Within HSE06+D3(BJ), Sb2Ga2Se3Te3 [P2/m] (+5.4% shear strain between [010] and [100]) is found to have a calculated E_g of 0.0 eV.
K3B6O10Cl [#160] was studied in DFT-r2SCAN, where its high-frequency edge of the phonon DOS equals 1468 1/cm, its maximum longitudinal phonon frequency at the Gamma point equals 1439 1/cm, its average phonon frequency equals 583 1/cm, its Debye temperature θ_D from the average phonon frequency equals 1119 K, its width of the widest forbidden frequency range between phonon bands equals 118 1/cm and its zero-point energy equals 108.5 meV per atom.
ZnPt(CN)4 [#132] was studied in DFT-r2SCAN, where its EFG V_zz (Zn) equals -0.82 ×10²¹ V/m², its electric field gradient asymmetry η at the zinc nucleus equals 0.00, its modulus of the zinc nuclear quadrupole coupling e²Qq/h equals 2.42 MHz, its highest NQR transition frequency for Zn equals 0.725 MHz, its EFG V_zz (C) equals -5.46 ×10²¹ V/m² and its electric field gradient asymmetry η at the carbon nucleus equals 0.04.
Electron carriers in YAuSn [#186] was studied in HSE06 + spin-orbit coupling, where its thermopower S with 1e+18 carriers/cm³ at 900 K equals -20 uV/K, its thermopower S with 1e+19 carriers/cm³ at 900 K equals -20 uV/K, its thermopower S with 1e+20 carriers/cm³ at 900 K equals -27 uV/K and its thermopower S with 1e+21 carriers/cm³ at 900 K equals -56 uV/K.
Within DFT-r2SCAN, CaLa3In4 [#123] is found to have a ρλ product along the least favorable axis of 30.3 ×10⁻¹⁶ Ω m² and a spin polarization of the current of -3 %.
A missing oxygen atom in La2Zr2O7 [#227] (48f site at (0.42, 0.12, 0.12)) was studied in r2SCAN with HSE06 band edges (remark: further charges may be stable), where its emission FWHM at 300 K for hole capture in charge state +1 equals 0.62 eV.
Sr2Ag4Zn5 [#69] was studied in DFT-r2SCAN, where its ρλ product along the least favorable axis equals 15.7 ×10⁻¹⁶ Ω m².
Within HSEsol, Ta4Co7Ag [R-3m] (-3% uniaxial strain along [1-100], other dimensions held) is found to have a total magnetic moment per atom of 1.3 μ_B/atom.
Within r2SCAN+rVV10, RbO(011) grown on NaHoS2(0001) is found to have a work of interfacial separation of 0.66 J/m2, a d_min (film–substrate) of 2.15 Å and an interface dipole Δ of 0.09 eV.
Within DFT-r2SCAN, K2ZnSnO4 [#82] is found to have a n(K 3p) per atom summed over filled states of 6.0, a band center ε_3p − E_VBM of occupied K states of -12.15 eV, a n(Zn 3d) per atom summed over filled states of 10, a band center ε_3d − E_VBM of occupied Zn states of -4.10 eV, a n(Sn 5s) per atom summed over filled states of 0.7 and a band center ε_5s − E_VBM of occupied Sn states of -5.84 eV.
ordered In0.2Ga0.8P0.4As0.6 [#119] was studied in HLE16, where its m_h* (harmonic average over directions) equals 0.173 m₀.
HfZrNi [#69] was studied in DFT-r2SCAN, where its n(Hf 5d) per atom summed over filled states equals 3.1, its mean energy of the filled hafnium 5d states measured from the Fermi level equals -1.74 eV, its n(Zr 4d) per atom summed over filled states equals 3.2, its mean energy of the filled zirconium 4d states measured from the Fermi level equals -1.59 eV, its n(Ni 3d) per atom summed over filled states equals 8.8 and its mean energy of the filled nickel 3d states measured from the Fermi level equals -2.38 eV.
BiCuO2 [#15] was studied in DFT-HSE06, where its volume per atom equals 18 Å³/atom.
RaYBr5 [#15] was studied in r2SCAN+rVV10, where its convex hull distance ΔE_hull equals 8 meV per atom, its energy of cohesion equals 4.21 eV/atom, its theoretical density equals 5.51 g/cm³ and its formation energy with SOC equals -2.283 eV/atom.
Within r2SCAN+rVV10, amorphous Ge15Sb11Te46Se28 (remark: a learned potential made the glass) is found to have a density (d) of 5.212 g/cm³, a Young's modulus E of 18.763 GPa, a CN_avg of 2.463, an average bond distance of 2.632 Å and a formation energy per atom of -0.047 eV/atom.
Within r2SCAN+rVV10, FrCrP2S7 [#5] is found to have an E_f of -0.7 eV/atom.
Within DFT-r2SCAN, SrPd2GeSi [I4mm] is found to have a modulus of the palladium nuclear quadrupole coupling e²Qq/h of 39.8 MHz, a highest NQR transition frequency for Pd of 11.9 MHz, an EFG V_zz (Ge) of 4.22 ×10²¹ V/m², an electric field gradient asymmetry η at the germanium nucleus of 0.00, a modulus of the germanium nuclear quadrupole coupling e²Qq/h of 20.0 MHz and a highest NQR transition frequency for Ge of 3.34 MHz.
Within DFT-r2SCAN, Y5Sn3 [#193] is found to have a compression modulus of 66 GPa.
CaCu3Mn2Ru2O12 (110) [#12] was studied in DFT-r2SCAN, where its surface energy γ equals 1.4 J/m2.
Within r2SCAN+U, Na2MnP5O15 [#11] is found to have a bulk modulus divided by modulus of rigidity of 1.49, a speed of longitudinal sound waves of 5.06 km s⁻¹, a transverse speed of sound of 3.01 km s⁻¹, an average speed of sound of 3.34 km s⁻¹, a Θ_D of 422 K and a minimum lattice thermal conductivity κ_min of 1.1 W m-1 K-1.
amorphous Hf47Zr28Ta13Al12 oxide was studied in r2SCAN+rVV10 (remark: a learned potential made the glass; this method failed its lab check; its conductivities tend to be low), where its Allen-Feldman thermal conductivity at 300 K equals 0.847 W m-1 K-1 and its coefficient of thermal diffusivity at 300 K equals 0.340 mm²/s.
Within vdW-DF2, C15 YFe2 [#227] is found to have a spin contribution to the Y magnetic moment of 0.34 Bohr magnetons and a spin contribution to the Fe magnetic moment of 2.02 Bohr magnetons. Measurements on it find an ordered moment of 1.77 μB (MgCu2 type, for Fe).
Sr9Tl4H [#87] was studied in DFT-r2SCAN, where its E_f equals -0.4 eV/atom.
Within DFT-r2SCAN, SmPdGa [Pnma] is found to have a N_5d(E_F) of Sm in states/(eV·Sm atom) of 0.66, a N_4d(E_F) of Pd in states/(eV·Pd atom) of 0.17, a N_4s(E_F) of Ga in states/(eV·Ga atom) of 0.041 and a N_4p(E_F) of Ga in states/(eV·Ga atom) of 0.66.
Within r2SCAN+U+rVV10 shifted to the HSE06 gap, NiHCl4 [#2] is found to have a static refractive index n(0) of 1.92, an ε_∞ of 3.68, a 589 nm refractive index of 2.02, a long-wavelength Δn of 0.476, an optical anisotropy Δn (589 nm) of 0.658 and a threshold energy for direct absorption of 1 per micrometer of 3.05 eV.
Li2Sn2TeSe2 [#166] was studied in r2SCAN+rVV10, where its compression modulus equals 44 GPa.
CaPtGe2 [#71] was studied in DFT-r2SCAN, where its unscreened plasma energy of the conduction electrons equals 3.70 eV, its unscreened plasma energy (minimum over polarisation directions) equals 2.57 eV, its lowest plasmon energy ħω_pl equals 15.74 eV, its solar absorptance α_s (opaque) equals 47 %, its luminous transmittance T_lum for a 10 nm thin film equals 30 % and its spectral extent of optical hyperbolicity equals 0.00 eV.
Within Eliashberg theory (on r2SCAN's linear response, with PBEsol's spin-orbit correction), ScTe [P63/mmc] is found to have a Sommerfeld coefficient γ (r2SCAN, SOC-corrected where applicable) of 4.40 mJ/(mol K²), an anisotropic Eliashberg T_c (r2SCAN, with any spin-orbit correction) of 0.3 K, an electron-phonon mass enhancement parameter λ at the r2SCAN level, after any spin-orbit coupling correction of 0.38, an isotropic Eliashberg T_c (r2SCAN, SOC-corrected where applicable) of 0.1 K, a defect-free London length λ_L calculated with r2SCAN, including the spin-orbit correction if any of 104 nm and a r2SCAN superconducting coherence length in the clean limit, including any spin-orbit correction of 1934 nm.
Al on Ge's site in Er2Ge2O7 [P41212] was studied in DFT-HSE06 (remark: 4f levels left out), where its acceptor level (0/1−) above E_v equals 1.35 eV and its acceptor level (0/1−) below E_c equals 4.42 eV.
NbMo7 [#123] was studied in MS0, where its density of electronic states g(E) within roughly 0.2 eV on either side of the Fermi level equals 0.507 states/eV per atom.
Within DFT-r2SCAN, MoCr2Si6 [#21] is found to have an elastic stiffness C11 of 434 GPa, an elastic stiffness C12 of 75.5 GPa, an elastic stiffness C13 of 115 GPa, an elastic stiffness C22 of 444 GPa, an elastic stiffness C23 of 119 GPa and an elastic stiffness C33 of 450 GPa.
BaMg3Ag2 [#191] was studied in DFT-r2SCAN, where its ε″ (interband, 0.5 eV) equals 108, its ε″ (interband, 0.75 eV) equals 57, its ε″ (interband, 1 eV) equals 33, its ε″ (interband, 1.25 eV) equals 24, its ε″ (interband, 1.5 eV) equals 22 and its ε″ (interband, 2 eV) equals 11.